Simulation summary

## Li2ZnGeTe4 (I-4, no. 82)
phonons at Γ and the response to a field (r²SCAN+rVV10) results
εs (AMSET input): 9.2
effective polar optical phonon energy ħω_po: 25 meV

## Cu3NbTe2Se2 (Cmm2, no. 35)
phonons at Γ and the response to a field (r²SCAN) results
εs (AMSET input): 8.3
effective polar optical phonon energy ħω_po: 23 meV

## RbZr2N3 (P-3m1), temperature: 300, bands: hse06, carriers: electrons, doping: 19
phonons at Γ and the response to a field (r²SCAN) results
εs (AMSET input): 39.5
effective polar optical phonon energy ħω_po: 60 meV

## chalcopyrite zinc tin diarsenide, temperature: 300, bands: hse06, carriers: electrons, doping: 19
phonons at Γ and the response to a field (r²SCAN) results
εs (AMSET input): 16.2
effective polar optical phonon energy ħω_po: 30 meV

## Ag2MgGeTe4 (Pc, no. 7)
phonons at Γ and the response to a field (r²SCAN) results
εs (AMSET input): 10.8
effective polar optical phonon energy ħω_po: 21 meV

## KCuTe (P63/mmc)
phonons at Γ and the response to a field (r²SCAN) results
εs (AMSET input): 8.9
effective polar optical phonon energy ħω_po: 19 meV

## RhGeTe (Pbca)
phonons at Γ and the response to a field (r²SCAN) results
εs (AMSET input): 30.1
effective polar optical phonon energy ħω_po: 28 meV